Calculations on LaScO3 (C2/m) with LDA yield a cell volume of 276.9 Å³ and a number of formula units Z of 4.

Calculations on CoSb2O6 (P42/mnm) with r²SCAN+D3 yield a unit cell volume of 201.1 Å³, a number of formula units Z of 2 and a volume per atom of 11.17 Å³.